First-principles data

AgCu2Al (space group Pmmn) by r2SCAN+SOC → unit-cell volume 108.8 Å³, number of formula units Z 2